[r²SCAN] FeNi2B (space group Pnma): net magnetic moment = 3.29 μB/formula unit
[r²SCAN+rVV10] EuScSb (space group I4/mmm): net magnetic moment = 8.1 μB/formula unit
[PBEsol] VTaO4 (space group I-4m2) (remark: other calculations of this phase find no net moment): net magnetic moment = 1.92 μB/formula unit
[r²SCAN+rVV10] TlHg5Cl11 (space group C2/m): net magnetic moment = 0.00 μB/formula unit
[r²SCAN+U] Li3Mn4O8 (space group R-3m): net magnetic moment = 9.0 μB/formula unit
[PBE0] Ba2TaVO6 (space group I4/mmm): net magnetic moment = 0.00 μB/formula unit
[r²SCAN+U] Ca5Cr3O12Cl (space group P63): net magnetic moment = 1.00 μB/formula unit
[PBE+U] RbFeB3O6 (space group P-1) (remark: another spin order may be lower): net magnetic moment = 4.00 μB/formula unit